Calculated properties

PbAl2Te4 in P4/nbm was studied in r2SCAN+rVV10, where its electron occupation of the 6s subshell per lead atom equals 2.0, its occupied Pb 6s band centre relative to the VBM equals -7.65 eV, its electron occupation of the 6p subshell per lead atom equals 1.6, its electron occupation of the 3p subshell per aluminum atom equals 1.8, its electron occupation of the 5s subshell per tellurium atom equals 1.7 and its occupied Te 5s band centre relative to the VBM equals -10.52 eV.

Within r²SCAN, YbCu2Si2 in I4/mmm is found to have an electron occupation of the 3p subshell per silicon atom of 3.2 and an EF-referenced center of mass of the occupied Si 3p partial DOS of -3.48 eV.

Nb3GaCN in P-3m1 was studied in r²SCAN, where its electron occupation of the 4d subshell per niobium atom equals 3.8, its EF-referenced center of mass of the occupied Nb 4d partial DOS equals -3.61 eV, its electron occupation of the 4s subshell per gallium atom equals 1.1, its EF-referenced center of mass of the occupied Ga 4s partial DOS equals -6.65 eV, its electron occupation of the 4p subshell per gallium atom equals 2.1 and its EF-referenced center of mass of the occupied Ga 4p partial DOS equals -3.22 eV.

NiSnGe in F-43m was studied in r²SCAN, where its electron occupation of the 3d subshell per nickel atom equals 8.9, its EF-referenced center of mass of the occupied Ni 3d partial DOS equals -2.41 eV, its electron occupation of the 5s subshell per tin atom equals 1.4, its EF-referenced center of mass of the occupied Sn 5s partial DOS equals -7.87 eV, its electron occupation of the 5p subshell per tin atom equals 2.5 and its EF-referenced center of mass of the occupied Sn 5p partial DOS equals -4.30 eV.

Na2TlAsS4 in Pmn2_1 was studied in r2SCAN+rVV10, where its electron occupation of the 3p subshell per sulfur atom equals 4.7 and its occupied S 3p band centre relative to the VBM equals -1.82 eV.

Sc4ZnGaAl2 in R-3m was studied in r²SCAN, where its electron occupation of the 4p subshell per gallium atom equals 2.5, its EF-referenced center of mass of the occupied Ga 4p partial DOS equals -2.69 eV, its electron occupation of the 3p subshell per aluminum atom equals 2.6 and its EF-referenced center of mass of the occupied Al 3p partial DOS equals -2.38 eV.

Mn5W(PO4)6 in P1 was studied in r2SCAN+U, where its electron occupation of the 2p subshell per oxygen atom equals 5.1 and its occupied O 2p band centre relative to the VBM equals -4.56 eV.

Within r²SCAN, La2GaSi in Amm2 is found to have an electron occupation of the 5d subshell per lanthanum atom of 2.1, an EF-referenced center of mass of the occupied La 5d partial DOS of -1.65 eV, an electron occupation of the 4f subshell per lanthanum atom of 0.1, an EF-referenced center of mass of the occupied La 4f partial DOS of -1.33 eV, an electron occupation of the 4s subshell per gallium atom of 1.1 and an EF-referenced center of mass of the occupied Ga 4s partial DOS of -6.10 eV.

C5H8N6OS2 in P-1 was studied in r2SCAN+rVV10, where its electron occupation of the 2p subshell per nitrogen atom equals 3.7, its occupied N 2p band centre relative to the VBM equals -5.46 eV, its electron occupation of the 3p subshell per sulfur atom equals 3.8 and its occupied S 3p band centre relative to the VBM equals -2.54 eV.

AgInBi2 in P4/mmm was studied in r2SCAN+rVV10, where its electron occupation of the 4d subshell per silver atom equals 9.8, its EF-referenced center of mass of the occupied Ag 4d partial DOS equals -5.13 eV, its electron occupation of the 5s subshell per indium atom equals 1.6, its EF-referenced center of mass of the occupied In 5s partial DOS equals -4.41 eV, its electron occupation of the 5p subshell per indium atom equals 1.5 and its electron occupation of the 6s subshell per bismuth atom equals 1.9.

Within r²SCAN, Sc2ZrNi4Ge2Si2 in Immm is found to have an electron occupation of the 3d subshell per scandium atom of 2.0, an EF-referenced center of mass of the occupied Sc 3d partial DOS of -2.37 eV, an electron occupation of the 4d subshell per zirconium atom of 3.2, an EF-referenced center of mass of the occupied Zr 4d partial DOS of -2.44 eV, an electron occupation of the 3d subshell per nickel atom of 8.9 and an EF-referenced center of mass of the occupied Ni 3d partial DOS of -2.25 eV.

Within r²SCAN, LuNiSi2 in Cmcm is found to have an electron occupation of the 3p subshell per silicon atom of 2.9 and an EF-referenced center of mass of the occupied Si 3p partial DOS of -4.14 eV.